First-principles data

## BiP3S6 (P21/m)
HSE06+D3(BJ) results
calculated E_g: 0.95 eV